Within PET-OMAD-S (machine-learned potential), Rh₂TiHf₃ in No. 99 is found to have a volume of the unit cell of 104.2 Å³ and a number of formula units Z of 1.
Fe₃O₂Br₅ in No. 63 was studied in r2SCAN+U+rVV10, where its unit cell volume equals 1099 Å³ and its number of atoms in the cell equals 40.
Within PBEsol, Ti₃C₂Si in No. 194 is found to have a unit cell volume (12 atoms) of 140.9 Å³ and a volume per atom of 11.75 Å³.
As2Se3 in C2/m was studied in LDA, where its cell volume equals 445.1 Å³ and its number of formula units Z equals 4.
AlZn₂Cu in No. 25 was studied in r²SCAN, where its conventional cell volume (4 atoms) equals 54.28 Å³.
cadmium monosulfide (CdS) in No. 136 was studied in PET-OMAD-S+D3(BJ) (machine-learned potential), where its unit cell volume equals 202.0 Å³, its number of formula units Z equals 4 and its volume per atom equals 25.25 Å³.
Within r²SCAN, Ca5Ta4O15 in P-3c1 is found to have a unit cell volume (Z = 2) of 596.2 Å³ and a volume per atom of 12.42 Å³.
RbRhTe2 in R-3m was studied in PBEsol, where its cell volume V (hexagonal axes, Z = 3) equals 343.3 Å³.
Al₂PAs in No. 1 was studied in GFN1-xTB (tight binding), where its cell volume equals 171.5 Å³ and its number of formula units Z equals 2.
Within PBEsol, RuLuB in No. 189 is found to have a conventional cell volume (9 atoms) of 123.2 Å³.
Within r²SCAN, TaNaP₂ in No. 166 is found to have a cell volume (hexagonal axes, Z = 3) of 230.3 Å³.
sodium aluminum molybdate (NaAlMo₂O₈) in No. 15 was studied in r²SCAN, where its unit cell volume equals 672.0 Å³, its number of formula units Z equals 4 and its volume per atom equals 14.00 Å³.
Within rVV10, SnNbS₄ in No. 10 is found to have a unit cell volume of 135.3 Å³ and a number of formula units Z of 1.
Within PBEsol, Na₂RbCsSeS in No. 38 (remark: doubtful: it relaxed to a cell whose proportions differ from the given one's by over 8%) is found to have a unit cell volume of 1436 Å³, a number of formula units Z of 8 and a volume per atom of 29.93 Å³.
Within r²SCAN, NiFeSi₄ in No. 141 is found to have a volume of the conventional unit cell (24 atoms) of 305.8 Å³.
Within PET-OMAD-S (machine-learned potential), W₂Ti₂CN₃ in No. 25 is found to have a unit cell volume (Z = 1) of 79.63 Å³ and a volume per atom of 9.953 Å³.
iron monoaluminide (FeAl) in No. 123 was studied in r2SCAN+rVV10, where its volume of the conventional unit cell equals 25.00 Å³, its number of formula units Z equals 1 and its volume per atom equals 12.50 Å³.
Within PBEsol, CaBaS₂ in No. 123 is found to have a unit cell volume of 110.7 Å³, a number of formula units Z of 1 and a volume per atom of 27.67 Å³.
Within HSEsol, Eu2Pd4AsP3 in Amm2 is found to have a unit cell volume of 343.8 Å³ and a number of formula units Z of 2.
NiLa₂B₁₀ in No. 55 was studied in r²SCAN, where its unit cell volume equals 271.2 Å³ and its number of formula units Z equals 2.
Mo₂WNb in No. 123 was studied in PET-OMAD-S (machine-learned potential), where its unit cell volume (Z = 1) equals 63.50 Å³.
Within r2SCAN+D3(BJ), C₆H₄BrNO₃ in No. 14 is found to have a volume of the conventional unit cell (Z = 4) of 707.6 Å³.
Within r2SCAN+U, MnLa₂O₄ in No. 138 is found to have a unit-cell volume of 412.2 Å³ and a number of atoms in the cell of 28.
2H-CuScO₂ in No. 194 was studied in PBEsol, where its volume of the conventional unit cell (8 atoms) equals 100.2 Å³.
Eu₂RbF₇ in No. 65 was studied in r²SCAN, where its unit cell volume (Z = 2) equals 369.4 Å³ and its volume per atom equals 18.47 Å³.
Within r²SCAN, Sc₃Sb₂P in No. 70 is found to have a cell volume V (Z = 16) of 2213 Å³.
Within LAK, Li2GeSe3 in Imm2 is found to have a unit cell volume (12 atoms) of 291.0 Å³.
Within PBEsol, ordered In₀.₇₅Ga₀.₂₅As in No. 8 is found to have a cell volume (16 atoms) of 428.2 Å³ and a volume per atom of 26.76 Å³.
Within r²SCAN, ZnY₂Si in No. 38 is found to have a unit cell volume (Z = 2) of 183.4 Å³.
RuRhZnSn in F-43m was studied in r2SCAN+rVV10, where its conventional cell volume (16 atoms) equals 235.4 Å³.
Within SevenNet-l3i5 (machine-learned potential), Rh2CuAl3 in P4/mmm is found to have a volume of the conventional unit cell (6 atoms) of 80.77 Å³.
W₂ZrN₃ in No. 36 was studied in PBEsol, where its unit cell volume (Z = 4) equals 254.3 Å³ and its volume per atom equals 10.60 Å³.